SnSb2Se3S in Pmc21 / r2SCAN+rVV10 / E_compound − E_competing phases: 13 meV atom⁻¹
In3BSb4 in I-42m / DFT (PBEsol) / lowest optical phonon frequency at Γ (imaginary shown as negative): 41.51 cm⁻¹
KF(100)/cubic GaN(110) interface / r2SCAN+rVV10 / work of separation: 0.533 J/m2 / shortest distance across the interface: 1.91 Å / interface dipole: -2.68 eV
polar orthorhombic HfO2 in Pca21, Sr–Ti defect pair (SrHf–TiHf) / r2SCAN meta-GGA (remark: the host may rearrange around Sr_Hf–Ti_Hf(+2); the host may rearrange around Sr_Hf–Ti_Hf(+1)) / E(2+/+) - E_VBM: -0.17 eV
Y3Pt4In7 in C2/m / r2SCAN meta-GGA / average Y Bader charge: 1.77 e / average Pt Bader charge: -1.66 e / average In Bader charge: 0.19 e
Ga2SbSe in C2/m / HISS / average volume per atom: 22 Å^3/atom
La2Pd3AgGe4 in P-4m2 / r2SCAN meta-GGA / nearest-neighbour Pd–Ge distance: 2.49 Å / nearest-neighbour Ag–Ge distance: 2.61 Å / nearest-neighbour La–Ge distance: 3.33 Å
Li3CoO4 in Cmmm / OFR2 (remark: not the ground state) / theoretical bandgap: 0.0 eV
Sn2Ge5C in Pm / PET-OMat-S (machine-learned potential) / average volume per atom: 23 Å^3/atom
ZnBeSe2 in Pm / r2SCAN meta-GGA / shear modulus: 39 GPa / Young's modulus: 99 GPa
Ca8La8MnFe8Ta7O48 in P1 / r2SCAN+U / crystallographic density D_x: 6.61 g/cm3 / E_compound − E_competing phases: 10 meV atom⁻¹
HfNi2Si2 in I4/mmm / r2SCAN meta-GGA (remark: metallic, and in good metals electrons carry most of the heat) / κ_el at 300 K from the Wiedemann–Franz relation: 61 W m⁻¹ K⁻¹ / B/G: 2.21 / longitudinal sound velocity v_L: 5.90 km/s / shear wave velocity: 3.13 km/s / average acoustic velocity: 3.50 km/s / Debye temperature (Θ_D): 440 K / minimum lattice thermal conductivity: 1.2 W m⁻¹ K⁻¹
SrYPt2Zn2 in P-3m1 / r2SCAN meta-GGA / imaginary part of the interband dielectric function at 0.5 eV: 40 / imaginary part of the interband dielectric function at 0.75 eV: 20 / imaginary part of the interband dielectric function at 1 eV: 18 / imaginary part of the interband dielectric function at 1.25 eV: 16 / imaginary part of the interband dielectric function at 1.5 eV: 18 / imaginary part of the interband dielectric function at 2 eV: 15
hexagonal GaN, Li substituting for Ga (LiGa), optimal growth conditions for forming the defect / r2SCAN with HSE06 band edges (remark: further charges may be stable) / formation energy in the -1 charge state with the Fermi level at the valence band maximum: 5.03 eV / formation energy in the -2 charge state with the Fermi level at the valence band maximum: 6.35 eV
Gd2US5 in Pnma / r2SCAN meta-GGA / Bader volume averaged over Gd sites: 16.6 Å^3 / Bader volume averaged over U sites: 18.6 Å^3 / Bader volume averaged over S sites: 24.7 Å^3
NiPt3B2 in C2/m / r2SCAN meta-GGA (remark: metallic, and in good metals electrons carry most of the heat) / B/G: 3.76 / longitudinal sound velocity v_L: 4.68 km/s / shear wave velocity: 2.07 km/s / average acoustic velocity: 2.34 km/s / Debye temperature (Θ_D): 304 K / minimum lattice thermal conductivity: 0.93 W m⁻¹ K⁻¹
CsNiTiOF5 in Imma / HSE06 hybrid DFT / theoretical lowest direct bandgap: 4.58 eV
Li3CuO3 in P42/mnm / r2SCAN meta-GGA / maximum polar LO phonon wavenumber: 703 cm⁻¹
Ba3Lu2O6 in I4/mmm / r2SCAN meta-GGA / average volume per atom: 18 Å^3/atom
(001)-oriented Cd2GeSiAs4 surface in I-4, terminated by half a layer of As, with CdGe beneath, from the bulk band edges / r2SCAN+rVV10 / valence band maximum below the vacuum level: 5.2 eV
Y4Sn2N in I4/mmm / r2SCAN meta-GGA / ΔE_f: -1.1 eV/atom
LuSc3Ru6Ni2 in R3m / PET-OMat-S (machine-learned potential) / average volume per atom: 16 Å^3/atom
Cs2RbZnF6 in Fm-3m / r2SCAN meta-GGA / electric field gradient V_zz at Cs: 0.00 ×10²¹ V/m² / electric field gradient V_zz at Rb: 0.00 ×10²¹ V/m² / electric field gradient V_zz at Zn: 0.00 ×10²¹ V/m² / electric field gradient V_zz at F: 11.8 ×10²¹ V/m² / EFG asymmetry parameter η at the F site: 0.00
LaRh3Cu2 in P6/mmm / r2SCAN meta-GGA / bulk modulus B: 155 GPa